triclinic C9H5N [P-1, No. 2], at 1 GPa; r2SCAN+D3(BJ) (remark: without LO-TO splitting); highest Γ-point phonon frequency: 3220 1/cm
tetragonal Ta2W2Mo [I4mm, No. 107]; SevenNet-l3i5 (machine-learned potential) (remark: without LO-TO splitting); highest Γ-point phonon frequency: 205 1/cm
rhombohedral MoCo3Si4 [R3, No. 146]; GFN1-xTB (tight binding) (remark: without LO-TO splitting); highest Γ-point phonon frequency: 397 1/cm
cubic Rh3Ru [Pm-3m, No. 221]; DFT-PBEsol (remark: without LO-TO splitting); highest Γ-point phonon frequency: 222 1/cm
tetragonal V2Sn [I4/mmm, No. 139], at 9 GPa; rVV10 (remark: without LO-TO splitting); highest Γ-point phonon frequency: 285 1/cm
Zr2InN [R3m]; DFT-r2SCAN (remark: without LO-TO splitting); highest Γ-point phonon frequency: 499 1/cm
cubic ZnNiCr4Se8 [F-43m, No. 216]; DFT-r2SCAN (remark: has imaginary modes; without LO-TO splitting); highest Γ-point phonon frequency: 295 1/cm
Ti [P6/mmm], -0.75% uniaxial strain along [0001]; DFT-PBEsol (remark: without LO-TO splitting); highest Γ-point phonon frequency: 226 1/cm
tetragonal YNiInSi2 [I-4m2, No. 119]; DFT-HSE06 (remark: without LO-TO splitting); highest Γ-point phonon frequency: 470 1/cm
tetragonal WCu4Al3 [P4/mmm, No. 123]; PET-OMat-S (machine-learned potential) (remark: doubtful: it relaxed to a cell whose proportions differ from the given one's by over 8%; without LO-TO splitting); highest Γ-point phonon frequency: 282 1/cm
tetragonal GaAlN2 [P4/mmm, No. 123]; DFT-HSE06 (remark: without LO-TO splitting); highest Γ-point phonon frequency: 680 1/cm
Rb3WO3F3 [R3], +3% shear strain between [1-100] and [11-20]; DFT-r2SCAN (remark: without LO-TO splitting); highest Γ-point phonon frequency: 919 1/cm